Calculated properties

At the PBEsol+DMFT level, the (11-20) face of PdSrSb (P-6m2) (6.8 Å thick layer) shows an electronic heat capacity coefficient γ of 7.293 mJ/(mol K²).
At the r2SCAN meta-GGA level, RhNiLa (Imma) shows an energy above hull of 26 meV/atom, a cohesive energy of 5.21 eV/atom, a states at Fermi level of 0.65 per eV per atom, an unenhanced Sommerfeld coefficient of 4.56 mJ/(mol K²) and a density of 9.56 g/cm³.
At the PBEsol+DMFT level, PdO2F5 (P1) (external pressure of 1.5 GPa) shows an electronic heat capacity coefficient γ of 37.384 mJ/(mol K²).
At the r2SCAN meta-GGA level, Ga2FeMn (Pmmm) shows an energy above hull of 12 meV/atom, a cohesive energy of 3.56 eV/atom, a states at Fermi level of 0.28 per eV per atom, an unenhanced Sommerfeld coefficient of 2.60 mJ/(mol K²) and a density of 7.72 g/cm³.
According to r2SCAN, harmonic, ZnZr5Sb2 (I4/mcm) has a ratio of the lowest phonon gap's upper edge to its lower (1 if there is no gap) by r2SCAN of 1, a zero-point energy by r2SCAN of 27.6 meV per atom and a vibrational entropy at 298 K by r2SCAN of 282.4 J/(mol K).
According to r2SCAN meta-GGA, NiLa2Ge2 (C2/m) has an energy above hull of 23 meV/atom, a cohesive energy of 4.88 eV/atom, a states at Fermi level of 0.37 per eV per atom, an unenhanced Sommerfeld coefficient of 4.35 mJ/(mol K²) and a density of 6.83 g/cm³.
At the r2SCAN meta-GGA level, AgRuLa2N (P4/mmm) shows an energy above hull of 60 meV/atom, a cohesive energy of 5.05 eV/atom, a states at Fermi level of 0.38 per eV per atom, an unenhanced Sommerfeld coefficient of 4.50 mJ/(mol K²) and a density of 7.72 g/cm³.
According to PBEsol+DMFT, RhPt2Al2 (Cmmm) has an electronic heat capacity coefficient γ of 2.805 mJ/(mol K²).